{"compound": "CdZnTe2", "space_group": "P-4m2, no. 115", "method": "DFT-r2SCAN", "volume of the conventional unit cell [Å³]": 126.2, "number of formula units Z": 1}
{"compound": "HgAt", "space_group": "Fm-3m, no. 225", "method": "DFT (LDA)", "volume of the conventional unit cell [Å³]": 266.0, "number of formula units Z": 4}
{"compound": "ScCu2", "space_group": "I4/mmm, no. 139", "method": "PET-MAD (a learned potential that was trained on r2SCAN), at its own relaxed structure and not DFT's", "volume of the conventional unit cell (Z = 2) [Å³]": 89.52}
{"compound": "KP2TeO8", "space_group": "P-3, no. 147", "method": "DFT-r2SCAN", "volume of the conventional unit cell [Å³]": 174.5, "number of atoms in the cell": 12}
{"compound": "WMo", "space_group": "Pmmm, no. 47", "method": "DFT-PBEsol", "volume of the conventional unit cell [Å³]": 124.3, "number of formula units Z": 4}
{"compound": "ZnBe3Se4", "space_group": "Pmm2", "method": "DFT-HSE06", "volume of the conventional unit cell (Z = 1) [Å³]": 147.6}
{"compound": "Cu3Sn2Sb", "space_group": "P4/mmm, no. 123", "method": "DFT-PBEsol", "volume of the conventional unit cell (6 atoms) [Å³]": 109.0, "volume per atom [Å³]": 18.17}
{"compound": "RuPt3", "space_group": "P4/mmm, no. 123", "method": "DFT-r2SCAN", "volume of the conventional unit cell [Å³]": 59.32, "number of formula units Z": 1, "volume per atom [Å³]": 14.83}